Calculated properties

Ti4NbGe3 (I4/mcm) was studied in HSE06, where its theoretical electronic band gap equals 0.0 eV.
Within r2SCAN, Ti₂CoCuAl₄ (R-3m, no. 166) (ε_biax = +1% in the (11-20) plane) is found to have a theoretical electronic band gap of 0.0 eV.
CaTcF₆ (P312, no. 149) was studied in HSE06, where its theoretical electronic band gap equals 4.5 eV.
Hf3SSe2Te3 (R3) was studied in LDA, where its theoretical electronic band gap equals 0.0 eV.
CsCuNpS₃ (Cmcm, no. 63) was studied in HSE06, where its theoretical electronic band gap equals 2.0 eV.
LiPa3O8 (C2) was studied in HSE06, where its theoretical electronic band gap equals 4.8 eV.
Within r2SCAN, Ga₄Bi (Imma, no. 74) is found to have a theoretical electronic band gap of 0.0 eV.
NiPtTe₃ (R-3m, no. 166) was studied in r2SCAN+rVV10, where its theoretical electronic band gap equals 0.0 eV.
Within HSE06, BiPt₂Te₂ (P6₃/mmc, no. 194) is found to have a theoretical electronic band gap of 0.0 eV.
Within HSE06, CsSm₂AsS₂ (P-3m1, no. 164) (remark: 4f levels left out) is found to have a theoretical electronic band gap of 1.2 eV.
TaNbZr₂Ti₄As₄ (Amm2, no. 38) was studied in HSEsol, where its theoretical electronic band gap equals 0.0 eV.
Within HSE06, CaC₈O₄F₄·4H₂O (P2₁/m, no. 11) is found to have a theoretical electronic band gap of 4.6 eV.
In₃Se (R-3m, no. 166) was studied in HISS, where its theoretical electronic band gap equals 0.0 eV.
Within HSE06, PbBi₂MgO₆ (R3, no. 146) is found to have a theoretical electronic band gap of 3.3 eV.
Pt₆AgSb (Fm-3m, no. 225) was studied in HSE06, where its theoretical electronic band gap equals 0.0 eV.
Within PBEsol, InGa₄Bi (11-20) (P6/mmm, no. 191) (4.7 Å thin film) is found to have a theoretical electronic band gap of 0.0 eV.
Within HSE06, LaInBr₄ (R-3m, no. 166) is found to have a theoretical electronic band gap of 3.6 eV.
Within HSE06, K₃Sb₄O₁₀(BO₃) (P-1, no. 2) is found to have a theoretical electronic band gap of 4.0 eV.
Within HSE06, Mg₂Au₄CuSn (10-10) (R-3m, no. 166) (6.6 Å thin film) is found to have a theoretical electronic band gap of 0.0 eV.
C12H18N4O2 (C2/c) was studied in HSE06, where its theoretical electronic band gap equals 4.5 eV.
Within HSE06, Ge₅Te₄Se (I4/mmm, no. 139) is found to have a theoretical electronic band gap of 0.3 eV.
Ti₂TaWAl₈ (Pm, no. 6) was studied in PBEsol, where its theoretical electronic band gap equals 0.0 eV.
Ba₉In₄ (I4/m, no. 87) was studied in HISS, where its theoretical electronic band gap equals 0.0 eV.
Within HSE06, Nb₄GaC₂ (R-3m, no. 166) (ε = +2% along [11-20], all other strain components zero) is found to have a theoretical electronic band gap of 0.0 eV.